At the r2SCAN+DMFT at 600 K, paramagnetic level, Cu3 In1 O6 (Cmmm) shows a largest instantaneous local moment along one axis by DMFT of 1.00 μB, a paramagnet's largest lasting local moment along one axis by DMFT of 0.40 μB and a gap of the paramagnet by DMFT of 0.0 eV.